Crystal & Symmetry & Case & Method & Remark & Result \\
\hline
TiCuSb & I4/mmm & (001) surface, 13.4 Å film & r2SCAN & - & density of states within about 0.2 eV of the Fermi level 0.660 states/eV per atom \\
RhPt$_2$Cu$_4$Ni & I4/mmm, tetragonal & -1.5% biaxial strain in the (001) plane, other dimensions held & r2SCAN+SOC & - & density of states within about 0.2 eV of the Fermi level 1.159 states/eV per atom; energy relative to the unstrained cell 8.718 meV/atom; mean in-plane stress, positive in tension -7.462 GPa \\
Sc$_2$AuGa$_3$ & P3m1, trigonal & - & LAK & - & density of states within about 0.2 eV of the Fermi level 0.227 states/eV per atom \\
Ta$_5$RhPt$_4$ & P4/mmm, tetragonal & - & r2SCAN+SOC & - & density of states within about 0.2 eV of the Fermi level 0.605 states/eV per atom \\
Ti4CrC2N3 & R3m & - & vdW-DF-C09 & - & density of states within about 0.2 eV of the Fermi level 0.269 states/eV per atom; spin polarisation near the Fermi level -10.49 %; largest spin moment on one atom 2.144 μB \\
Hf$_5$Pd$_3$ & P4/mmm, tetragonal & - & r2SCAN+rVV10 & - & density of states within about 0.2 eV of the Fermi level 0.714 states/eV per atom \\
ZnIr$_2$Ge & Fm$\bar{3}$m, cubic & - & r2SCAN & - & density of states within about 0.2 eV of the Fermi level 0.382 states/eV per atom; mean Fermi velocity 3.667 10⁵ m/s \\
AuInSb & P3m1, trigonal & - & HSEsol & - & density of states within about 0.2 eV of the Fermi level 0.466 states/eV per atom; mean Fermi velocity 11.06 10⁵ m/s \\
FePt$_3$Ni$_3$ & R3m, rhombohedral & - & PBEsol & - & density of states within about 0.2 eV of the Fermi level 1.275 states/eV per atom; spin polarisation near the Fermi level -56.37 %; largest spin moment on one atom 2.777 μB \\
Pb$_2$In$_2$STe$_4$ & P$\bar{3}$m1, trigonal & - & LDA & - & density of states within about 0.2 eV of the Fermi level 0.129 states/eV per atom; shear modulus (Hill average) 13.48 GPa; Young's modulus (Hill average) 36.16 GPa; elastic constant C11 73.40 GPa; elastic constant C12 34.91 GPa; elastic constant C13 26.12 GPa \\
Mg$_2$In$_6$N & Fm$\bar{3}$m, cubic & - & HSE06 & doubtful & density of states within about 0.2 eV of the Fermi level 0.262 states/eV per atom \\
Si$_2$S$_3$ & P$\bar{3}$1m, trigonal & - & r2SCAN+rVV10 & - & density of states within about 0.2 eV of the Fermi level 0.325 states/eV per atom \\
Ti3V2N4 & C2/m & at 4 GPa & HSE06 & - & density of states within about 0.2 eV of the Fermi level 0.166 states/eV per atom \\
Sr3Ga2As4 & C2/m & - & BEEF-vdW & - & density of states within about 0.2 eV of the Fermi level 0.079 states/eV per atom \\
SrIr$_2$O$_6$ & P$\bar{3}$1m, trigonal & +1.8% shear strain between [11-20] and [1-100] & PBEsol & - & density of states within about 0.2 eV of the Fermi level 0.902 states/eV per atom; spin polarisation near the Fermi level 0.76 %; largest spin moment on one atom 0.067 μB; energy relative to the unstrained cell 0.492 meV/atom; shear stress 0.640 GPa \\
Nb$_2$Co & Fmmm, orthorhombic & - & PBEsol & - & density of states within about 0.2 eV of the Fermi level 1.169 states/eV per atom; mean Fermi velocity 3.022 10⁵ m/s; spin polarisation near the Fermi level -4.15 %; largest spin moment on one atom 0.200 μB \\
(10$\bar{1}$1)-oriented Ag$_3$Cu$_2$ surface & R$\bar{3}$m, rhombohedral & 12.0 Å film & r2SCAN+D4 & - & density of states within about 0.2 eV of the Fermi level 0.285 states/eV per atom \\
Al$_3$Mo$_2$Cu & P4/mmm, tetragonal & +2% biaxial strain in the (001) plane & PBEsol+SOC & - & density of states within about 0.2 eV of the Fermi level 0.563 states/eV per atom; energy relative to the unstrained cell 8.898 meV/atom; mean in-plane stress, positive in tension 4.756 GPa \\
TiTa2Mo & Immm & (010) surface, 4.6 Å film & LDA & - & density of states within about 0.2 eV of the Fermi level 1.582 states/eV per atom \\
AuCu2Al & P21/m & - & r2SCAN & - & density of states within about 0.2 eV of the Fermi level 0.257 states/eV per atom; energy relative to the P4/mmm structure 25.49 meV/atom \\
V$_2$AuS$_4$ & Imm2, orthorhombic & - & r2SCAN & - & density of states within about 0.2 eV of the Fermi level 0.695 states/eV per atom \\
(100)-oriented Y$_2$ScGe$_2$ surface & P4/mbm, tetragonal & 7.3 Å film & PBEsol & - & density of states within about 0.2 eV of the Fermi level 1.223 states/eV per atom \\
MoPt & Amm2, orthorhombic & - & LDA & - & density of states within about 0.2 eV of the Fermi level 0.719 states/eV per atom \\
TiFe$_2$In & P4/mmm, tetragonal & - & HSE06 & doubtful & density of states within about 0.2 eV of the Fermi level 0.339 states/eV per atom; spin polarisation near the Fermi level -40.39 %; largest spin moment on one atom 2.935 μB \\
TiNi$_2$ & Fd$\bar{3}$m, cubic & +1.6% uniaxial strain along [001] & HSE06 & - & density of states within about 0.2 eV of the Fermi level 0.549 states/eV per atom; energy relative to the unstrained cell 2.177 meV/atom; uniaxial stress, positive in tension 3.548 GPa \\
Y5AsSe4 & Immm & on the lattice of Sc5AsSe4 & r2SCAN & - & density of states within about 0.2 eV of the Fermi level 0.351 states/eV per atom \\
Mn$_8$Sn & I4/mmm, tetragonal & -1% uniaxial strain along [001] & r2SCAN+SOC & - & density of states within about 0.2 eV of the Fermi level 0.999 states/eV per atom \\
Mg3Lu4Al & P4/mmm & on the lattice of Mg3Sc4Al & MS-B86bl & - & density of states within about 0.2 eV of the Fermi level 0.750 states/eV per atom \\
Ni$_2$Ag$_2$In$_5$Bi & P3m1, trigonal & +3% biaxial strain in the (0001) plane & PBEsol & - & density of states within about 0.2 eV of the Fermi level 0.432 states/eV per atom; energy relative to the unstrained cell 11.80 meV/atom; mean in-plane stress, positive in tension 3.040 GPa \\
HfBiTe & - & sheet & SG4 & - & density of states within about 0.2 eV of the Fermi level 0.481 states/eV per atom \\
TiW$_4$ & I4/m, tetragonal & - & r2SCAN & - & density of states within about 0.2 eV of the Fermi level 0.556 states/eV per atom \\
LaCuO & P4/nmm, tetragonal & on the lattice of LaAuO & r2SCAN+D4 & - & density of states within about 0.2 eV of the Fermi level 0.217 states/eV per atom \\